{"formula": "cubic Ba₂Sn", "sg": "#225", "xc": "r²SCAN", "magnetic moment [μB/formula unit]": 0.00}
{"formula": "K3MgFe2F9", "sg": "Cmmm", "xc": "r²SCAN", "magnetic moment [μB/formula unit]": 0.00}
{"formula": "trigonal BaNb₂O₆", "sg": "#147", "xc": "r²SCAN", "magnetic moment [μB/formula unit]": 0.00}
{"formula": "Cd3B2S6", "sg": "R-3", "xc": "r²SCAN+rVV10", "magnetic moment [μB/formula unit]": 0.00}